compound  theory  remark  result  measured
trigonal CaO2H2(0001) on monoclinic Ba2TiO4(010)  r2SCAN+rVV10 with HSE06 band edges  -  valence band discontinuity ΔEv (positive if higher in CaO2H2) -0.897 eV; conduction band discontinuity ΔEc (positive if higher in CaO2H2) -0.519 eV  -
orthorhombic Sr2Ta2O7(010) on orthorhombic Ag2SeO4(011)  r2SCAN+rVV10 with HSE06 band edges  -  valence band discontinuity ΔEv (positive if higher in Sr2Ta2O7) -1.12 eV; conduction band discontinuity ΔEc (positive if higher in Sr2Ta2O7) 1.21 eV  -
hexagonal SrAgP(0001) on tetragonal Sr4As2O(101)  r2SCAN+rVV10 with HSE06 band edges  -  valence band discontinuity ΔEv (positive if higher in SrAgP) 1.13 eV; conduction band discontinuity ΔEc (positive if higher in SrAgP) 0.321 eV  -
tetragonal La2O2Te(101) on cubic MgTe2(110)  r2SCAN+rVV10 with HSE06 band edges  -  valence band discontinuity ΔEv (positive if higher in La2O2Te) 0.39 eV; conduction band discontinuity ΔEc (positive if higher in La2O2Te) 1.27 eV  -
I41/amd TiO2(112) on P-1 HfZrO4(001) [baddeleyite (001)]  r2SCAN+rVV10 with HSE06 band edges  -  valence band discontinuity ΔEv (positive if higher in TiO2) 0.03 eV; conduction band discontinuity ΔEc (positive if higher in TiO2) -1.74 eV  -
trigonal CaZn2As2(0001) on tetragonal BaS3(100)  r2SCAN+rVV10 with HSE06 band edges  -  valence band discontinuity ΔEv (positive if higher in CaZn2As2) 1.75 eV; conduction band discontinuity ΔEc (positive if higher in CaZn2As2) 0.51 eV  -
P-3m1 SrZn2P2(0001) on P-3m1 CaMg2Sb2(0001)  r2SCAN+rVV10 with HSE06 band edges  -  valence band discontinuity ΔEv (positive if higher in SrZn2P2) -0.44 eV; conduction band discontinuity ΔEc (positive if higher in SrZn2P2) -0.17 eV  -
Cmc21 K2S3(100) on P63/mmc Na3P(10-11)  r2SCAN+rVV10 with HSE06 band edges  -  valence band discontinuity ΔEv (positive if higher in K2S3) -1.24 eV; conduction band discontinuity ΔEc (positive if higher in K2S3) -0.0297 eV  -
cubic ZnSe(110) on cubic MgTe2(110)  r2SCAN+rVV10 with HSE06 band edges  -  valence band discontinuity ΔEv (positive if higher in ZnSe) -0.409 eV; conduction band discontinuity ΔEc (positive if higher in ZnSe) 0.190 eV  -
Pnma SrHfO3(010) on Fd-3m Ge(100)  r2SCAN+rVV10 with HSE06 band edges  -  valence band discontinuity ΔEv (positive if higher in SrHfO3) -3.52 eV; conduction band discontinuity ΔEc (positive if higher in SrHfO3) 1.55 eV  the interface of SrHfO3 with Ge: valence band offset 3.27 eV (Ge's edge is the higher)
monoclinic SrBi2O4(100) on cubic MnS(100)  r2SCAN+rVV10 with HSE06 band edges  -  valence band discontinuity ΔEv (positive if higher in SrBi2O4) -1.17 eV; conduction band discontinuity ΔEc (positive if higher in SrBi2O4) -0.461 eV  -
cubic PbS(100) on orthorhombic As2O5(100)  r2SCAN+rVV10 with HSE06 band edges  -  valence band discontinuity ΔEv (positive if higher in PbS) 3.11 eV  -
tetragonal ZnSnAs2(100) on cubic BeTe(100), lattice match 2  r2SCAN+rVV10 with dielectric-dependent hybrid r2SCAN band edges  not checked against measurements  valence band discontinuity ΔEv (positive if higher in ZnSnAs2) 0.85 eV; conduction band discontinuity ΔEc (positive if higher in ZnSnAs2) -1.25 eV  -
cubic CaF2(110) on orthorhombic V2MoO8(010)  r2SCAN+rVV10 with HSE06 band edges  -  valence band discontinuity ΔEv (positive if higher in CaF2) -2.14 eV; conduction band discontinuity ΔEc (positive if higher in CaF2) 5.40 eV  -
cubic Cu2O(111) on cubic SnF3(111)  r2SCAN+rVV10 with HSE06 band edges  -  valence band discontinuity ΔEv (positive if higher in Cu2O) 2.33 eV; conduction band discontinuity ΔEc (positive if higher in Cu2O) 0.31 eV  -
P63/mmc InSe(0001) on Pmn21 Ag3PSe4(010)  r2SCAN+rVV10 with HSE06 band edges  -  valence band discontinuity ΔEv (positive if higher in InSe) 0.0178 eV; conduction band discontinuity ΔEc (positive if higher in InSe) -0.188 eV  -